{"formula": "Sn5SiGe6", "sg": "P3m1, #156", "xc": "PET-OMAD-S (machine-learned potential)", "enthalpy of formation [eV/atom]": 0.06}
{"formula": "A15 Zr3Au", "sg": "Pm-3n", "xc": "BEEF-vdW", "enthalpy of formation [eV/atom]": -0.30}
{"formula": "MoCr7", "sg": "R-3m", "xc": "DFT-PBEsol", "enthalpy of formation [eV/atom]": 0.05}
{"formula": "Y7Al16NbN24", "sg": "Pm, #6", "xc": "r2SCANh", "enthalpy of formation [eV/atom]": -1.60}